SevenNet-l3i5 (machine-learned potential) run on MgCu2SnSe3Te (Cm) finished: volume of the conventional unit cell (Z = 2) = 418.4 Å³, volume per atom = 26.15 Å³
r²SCAN run on GdZrO₄ (P2₁/c) finished: volume of the conventional unit cell = 294.2 Å³, number of atoms in the cell = 24
LDA+U run on MgMnTeO₆ (P312) (remark: not the ground state) finished: volume of the conventional unit cell (9 atoms) = 94.13 Å³, volume per atom = 10.46 Å³
r²SCAN run on Zr3Ru2In (P4/mmm) finished: volume of the conventional unit cell = 113.9 Å³, number of formula units Z = 1